DFT results

hexagonal IrNbP (P-62m, hexagonal) was studied in HSE06, where its density of states within about 0.2 eV of the Fermi energy equals 0.414 states/eV per atom.
orthorhombic BaCr2La2O9Ti(111) surface (Cmmm, orthorhombic) (outermost layer O (out of LaCrO), subsurface a half-occupied layer of O, BaTi (out of BaTiO) and 2 O, from the bulk band edges) was studied in r2SCAN+U, where its CBM depth below vacuum equals 2.20 eV.